Task: estimate the r²SCAN+rVV10 result for monoclinic C2H6GaI3Se [P21/c].
Answer: calculated minimum direct band gap 3.03 eV and calculated energy gap including spin-orbit interaction 2.88 eV

Task: estimate the DFT-r2SCAN result for orthorhombic Pt3Cu3In2 intermetallic [Pmmm].
Answer: bare plasma frequency ωpl 5.20 eV, rms band velocity at the Fermi level 7.91 ×10⁵ m/s, ρ·λ 15.5 ×10⁻¹⁶ Ω m², lowest Drude plasma frequency 4.23 eV, largest principal value of ωp 5.70 eV and ρλ product along the best axis 14.0 ×10⁻¹⁶ Ω m²

Q: What does DFT-r2SCAN give for orthorhombic K2EuWO4(PO4) [Ibca]?
A: The elastic constant C44 is 17.0 GPa, the elastic constant C55 is 8.0 GPa and the elastic constant C66 is 25.4 GPa.

Q: What does DFT-PBEsol give for monoclinic Zr2TaNbO8F2 [P2] (+1.5% isotropic strain within the (001) plane)?
A: The E_strain is 5.671 meV per atom and the mean in-plane stress σ∥ (positive = tensile) is 4.478 GPa.

Task: estimate the DFT-r2SCAN result for hexagonal YSc3 intermetallic [P-6m2].
Answer: closest Sc–Sc contact distance 3.27 Å and closest Y–Y contact distance 3.38 Å

Task: estimate the DFT-r2SCAN result for Ca2GaAl3 [R-3m].
Answer: ΔHf -0.40 eV atom⁻¹

Task: estimate the DFT-r2SCAN result for tetragonal TaIr intermetallic [P4/mmm].
Answer: ΔHf -0.65 eV atom⁻¹

Task: estimate the r²SCAN+rVV10 result for triclinic sodium silver cadmium bromide (Na2AgCdBr6) [P1].
Answer: Vzz(Ag) -5.68 ×10²¹ V/m², ηQ(Ag) 0.03, Vzz(Cd) -9.71 ×10²¹ V/m² and ηQ(Cd) 0.14